DFT results

* C4H4Li2O6 (Cc): r2SCAN+rVV10 and r2SCAN largest squared electromechanical coupling factor for thickness-shear vibration 3.5 %, highest transverse thin-film piezoelectric coefficient e_31,f 0.30 C/m², maximum energy harvesting figure of merit 2.4 GPa
* tetragonal MoRu₂Ge (P4/mmm, #123), 99Ru nuclear gamma resonance (NGR) spectrum: r2SCAN Ru isomer shift relative to Ru metal -0.28 mm/s, signed quadrupole coupling constant (QCC) of Ru 0.13 mm/s, principal EFG component V_zz at the Ru site 1.63 ×10²¹ V/m², ruthenium electric field gradient (EFG) asymmetry parameter 0.00
* Sr2CaRh (Cmcm): r2SCAN+rVV10 basal spacing of the crystal 6.73 Å, closest interlayer contact distance 4.20 Å
* monoclinic InPt₂Sr₂(100) (C2/c, #15), d_slab = 9.9 Å: r2SCAN+D3(BJ)-ATM calculated VBM–CBM gap 0.00 eV
* cubic AlZnRhZr (F4̄3m, #216): r2SCAN Fermi-level density of states 0.27 per eV per atom
* alpha-Co₂SiO₄: BLYP formation energy per atom -1.62 eV per atom; vs experiment: formation enthalpy -2.0828 eV/atom (olivine, 298.15 K)
* hexagonal CoNa₆Se₄ (P6₃mc, #186): r2SCAN and HSE06 static dielectric constant κ 8.2
* Cd2Ge2As3P (C2), Co on Ge's site: r2SCAN+rVV10 with HSE06 band edges unpaired electron count at charge +1 0.00, unpaired electron count at charge 0 1, unpaired electron count at charge -1 4, unpaired electron count at charge -2 3
* triclinic C₃H₅NS₂ (P1̄, #2): r2SCAN+rVV10 specific heat capacity at constant volume c_V (T = 298 K) 0.921 J/(g K)
* monoclinic C₁₁H₁₁N₃O₂ (Cc, #9): r2SCAN+rVV10 formation energy per atom -0.16 eV per atom
* tetragonal ordered Mg₀.₅Cd₀.₂₅Zn₀.₂₅Se (P4̄m2, #115): r2SCAN+D4 static dielectric constant κ 8.1
* CuAu-I Ga₀.₅Al₀.₅As: DD-RSH-CAM with spin-orbit coupling calculated VBM–CBM gap 1.90 eV